First-principles data

| Formula | Symmetry | System | Functional | Calculated band gap [eV] | experiment |
|---|---|---|---|---|---|
| orthorhombic B2NP | Pmn21 | -2.25% strain along [010], no Poisson relaxation | PBEsol+D3 | 0.3 | - |
| triclinic Br3CsGa | P-1 | - | DD-RSH-CAM | 5.7 | - |
| tetragonal PbTiO3 | P4mm | on the r2SCAN structure | HSE06 with spin-orbit coupling | 3.0 | - |
| NaCe2Se4 | I-42d | - | HSE06 | 0.0 | - |
| monoclinic C14H8N4S2 | P21/c | - | HSE06 | 2.3 | - |
| K2GeVF6 | P-1 | - | r2SCAN+U | 2.5 | - |
| tetragonal CsF2Hg | P4/mmm | - | HSE06 | 3.0 | - |
| triclinic Br2CuFeI2 | P1 | - | HSE06 | 1.9 | - |
| monoclinic As2C2F12N2Te4 | P21/c | P = 2 GPa | DSH | 3.0 | - |
| (110) tetragonal Co2GeZn surface | P4/mmm | 8.0-Å-thick slab | HSE06 | 0.0 | - |
| (010) monoclinic BiPd4Pt surface | C2/m | 8.5-Å-thick slab | HSE06 | 0.0 | - |
| Mg5Zn | Amm2 | +1% biaxial strain in the (100) plane | HSE06 | 0.0 | - |
| orthorhombic ordered Ba0.5Sr0.5Au2 | Immm | - | HSE06 | 0.0 | - |
| HgPSe2S | P-1 | - | HSE06 | 2.1 | - |
| AuCo3Sn2 | - | (10-10) film, ca. 11 Å thick, in the ordered crystal's own setting, outermost Sn sites occupied by Bi | HSE06 | 0.0 | - |
| K3Ge(OH)S3·H2O | P-1 | - | HSE06 | 4.3 | band gap 3.7 eV (triclinic) |